First-principles data

Within r²SCAN, CaIrAs (P-6m2) is found to have a unit cell volume of 63.56 Å³ and a number of formula units Z of 1.
Within r²SCAN+rVV10, La5Bi4Te (Immm) is found to have a unit cell volume of 716.4 Å³ and a number of atoms in the cell of 20.